DFT results

Within r²SCAN+rVV10, tetragonal AlInSb2 (I-42d, no. 122) (absolute temperature 600 K) is found to have a median phonon MFP for thermal transport of 290 nm, a κ-weighted median phonon speed of 2.1 km/s and a median phonon scattering time for heat-carrying modes of 120 ps.

triclinic As2Ni3O8 (P-1, no. 2) was studied in r²SCAN+U (remark: without LO-TO splitting), where its highest-frequency Γ mode without LO–TO splitting equals 841 cm-1.

Within r2SCAN meta-GGA, tetragonal AgBi2Sc (P4/mmm, no. 123) is found to have a ΔEf of -0.24 eV/atom.

tetragonal LiNiPd6Pt4 (I4/mmm, no. 139) was studied in DFT-LDA, where its net magnetic moment μ equals 0.12 Bohr magnetons per atom.

Within r2SCAN meta-GGA, monoclinic Bi3La8Sb3 (C2, no. 5) is found to have an incompressibility of 46 GPa.

Within r²SCAN shifted to the HSE06 gap, TlCu(BF4)2 (R-3) is found to have a refractive index extrapolated to infinite wavelength of 1.49, an ion-clamped dielectric constant of 2.21, a n(589 nm) of 1.50, a double refraction at long wavelengths of 0.004, a birefringence Δn at 589 nm of 0.006 and a Vd of 58.

CuNi2IrO6 (R3) (at 600 K) was studied in r²SCAN+U, where its wavenumber below which vibrational modes carry 50% of the heat current equals 72 cm-1 and its wavenumber below which vibrational modes carry 90% of the heat current equals 152 cm-1.

orthorhombic InTe (Pnnm, no. 58) was studied in DFT (PBEsol), where its frequency of the lowest Γ-point optical mode (negative values denote imaginary frequencies) equals 18.55 cm-1.

Within r²SCAN+rVV10, LaY2ScS6 (R3) is found to have a Vzz at the La nucleus of 6.66 ×10²¹ V/m², a ηQ(La) of 0.00, a magnitude of e²qQ/h at the La site of 33.2 MHz, a highest nuclear quadrupole resonance frequency of lanthanum of 7.11 MHz, a Vzz at the Sc nucleus of -0.136 ×10²¹ V/m² and a ηQ(Sc) of 0.00.

A (0001)-oriented surface of rhombohedral Au8Bi3Ca (R3m, no. 160) was studied in r²SCAN+rVV10, where its E_surf equals 0.94 J m-2.

A random solid solution of ZrGexSi1−xO4 (x = 0.25) (I4_1/a, no. 88) was studied in r2SCAN meta-GGA, where its atomic volume equals 10.0 Å³ per atom.

Within r2SCAN meta-GGA, tetragonal BaK2O7Pu2 (I4/mmm, no. 139) is found to have an E above hull of 11 meV/atom, an energy of cohesion of 5.34 eV/atom, a crystal density of 6.57 g/cm3 and a formation enthalpy with spin-orbit coupling of -2.885 eV/atom.

Within HSE06 hybrid DFT, a (100)-oriented surface of monoclinic Mo3O14P2Sr (P2_1/m, no. 11) (top layer Sr, then O, from the bulk band edges) is found to have a surface electron affinity (EA) of 2.42 eV.

Within r²SCAN+rVV10, K2Cu2PuTe4 (C2/m) is found to have a number of electrons in occupied 3p states per K atom of 6.0, an occupied K 3p band centre relative to EF of -14.39 eV, a number of electrons in occupied 3d states per Cu atom of 9.8, an occupied Cu 3d band centre relative to EF of -2.29 eV, a number of electrons in occupied 6d states per Pu atom of 2.4 and a number of electrons in occupied 5f states per Pu atom of 5.3.

A (001)-oriented surface of monoclinic AsSeTe2Y4 (P2/m, no. 10) (top layer a half-occupied layer of Te, then 2 Y) was studied in r²SCAN+rVV10, where its workfunction equals 4.54 eV.

Within r²SCAN+rVV10, amorphous Al66Ca20Si14 oxynitride with 17% N (remark: a learned potential made the glass) is found to have a volumetric mass density of 2.97 g/cm3.

Within r²SCAN and r²SCAN+rVV10, tetragonal CdSnTe4Tl2 (I-42m, no. 121) is found to have a maximum Pockels coefficient r_max of 4.95 pm/V, a largest EO figure of merit n³r of 202 pm/V and a maximum electro-optic figure of merit n³r/ε (ε along the field) of 8.21 pm/V.

rhombohedral DySe2Tl (R-3m, no. 166) was studied in r²SCAN+rVV10, where its electron density-of-states effective mass equals 3.2 m₀, its conduction-band effective DOS at 300 K equals 1.4e+20 cm^-3, its gap to the next-higher conduction band equals 0.01 eV, its mh equals 0.28 m₀, its density of states effective mass of holes equals 0.30 m₀ and its hole effective density of states (Nv) at 300 K equals 4.2e+18 cm^-3.

monoclinic Ag2Au4Zn5 (C2/m, no. 12) was studied in r2SCAN meta-GGA, where its absorptive part ε2 of the interband dielectric function averaged from 800 to 2500 nm equals 60.

tetragonal Ca2GaRh5Si2 (P4/mbm, no. 127) was studied in r2SCAN meta-GGA, where its real part ε1 of the complex permittivity for 633 nm light equals 1.9 and its imaginary relative permittivity (2nk) at 633 nm equals 18.

Within r2SCAN meta-GGA, IrPd2Zn8 (Immm) is found to have a real part ε1 of the complex permittivity for 633 nm light of -3.8 and an imaginary relative permittivity (2nk) at 633 nm of 18.

Ir3Ge7-type Mo3Sb7 was studied in RPBE, where its spin moment at the Mo site equals 0.00 Bohr magnetons.

Within r²SCAN+rVV10, monoclinic C12H16Te2 (P2_1, no. 4) is found to have an E above hull of 274 meV/atom, an energy of cohesion of 4.39 eV/atom, a crystal density of 2.23 g/cm3 and a formation enthalpy with spin-orbit coupling of 0.104 eV/atom.

amorphous Hf0.64Al0.36O0.781N0.693 was studied in r²SCAN+rVV10 (remark: a learned potential made the glass; this method failed its lab check; its conductivities tend to be low), where its Allen–Feldman κ at 600 K equals 0.945 W/m·K.

cubic CCr (Fm-3m, no. 225) (+0.8% (110) biaxial strain) was studied in WC, where its net magnetic moment μ equals 0.68 Bohr magnetons per atom.

orthorhombic Cl4Cu2Mn (Cmmm, no. 65) was studied in HSE06 hybrid DFT, where its calculated band-gap energy equals 3.29 eV.

orthorhombic LiN4Pu2Sr (Cmcm, no. 63) was studied in r2SCAN meta-GGA, where its Pu spin moment magnitude (with SOC) equals 3.11 Bohr magnetons.

tetragonal Co4CrMn3 (I4/mmm, no. 139) was studied in r2SCAN meta-GGA, where its reflectance at 450 nm equals 53 %, its reflectance at 550 nm equals 56 %, its reflectance at 633 nm equals 64 % and its reflectance at 650 nm equals 64 %.

Within HSE06+D3, orthorhombic Dy3GaS6 (Cmc2_1, no. 36) is found to have a ΔEf of -2.04 eV/atom.

cubic CdNi4Y (F-43m, no. 216) was studied in r2SCAN meta-GGA, where its average nickel spin moment with its induced spin polarisation included equals 0.16 Bohr magnetons.

Within optPBE-vdW, a (001)-oriented surface of orthorhombic CaGa2Ni (Cmcm, no. 63) (10.3 Å thick layer) is found to have a density of states within about 0.2 eV of the Fermi energy of 0.533 states/eV per atom.

Within PET-MAD-S 1.6 (machine-learned potential), cubic F6LiLuRb2 (Fm-3m, no. 225) is found to have a frequency of the lowest Γ-point optical mode (negative values denote imaginary frequencies) of 84.81 cm-1.